With r2SCAN, we obtain for BaLaIr<sub>2</sub>Ge<sub>6</sub> (Amm2, orthorhombic) a cell volume V (Z = 2) of 411.5 Å³.

With r2SCAN, we obtain for WCl<sub>3</sub> (Pm-3m, cubic) a cell volume V of 107.7 Å³ and a number of formula units Z of 1.

Calculations on AuSn2 (P-3m1) with r²SCAN+rVV10 yield a cell volume V of 72.66 Å³ and a number of formula units Z of 1.

With r2SCAN, we obtain for Cs<sub>2</sub>KLi<sub>2</sub>I<sub>5</sub> (Pnma, orthorhombic) a cell volume V of 1706 Å³ and a number of formula units Z of 4.

With PET-OMat-S (machine-learned potential), we obtain for Cd2Hg2ZnS5 (Imm2) a cell volume V of 503.5 Å³, a number of atoms in the cell of 20 and a volume per atom of 25.18 Å³.

With optPBE-vdW, we obtain for CrFe<sub>2</sub>Al (F-43m, cubic) (remark: doubtful) a cell volume V (Z = 4) of 193.9 Å³ and a volume per atom of 12.12 Å³.

With rVV10, we obtain for C<sub>6</sub>FI<sub>2</sub>N<sub>3</sub>O<sub>6</sub> (C2, monoclinic) a cell volume V of 572.2 Å³ and a number of atoms in the cell of 36.

With r²SCANh, we obtain for Cs<sub>2</sub>BiCu<sub>3</sub>S<sub>4</sub> (C2/m, monoclinic) a cell volume V (20 atoms) of 524.8 Å³.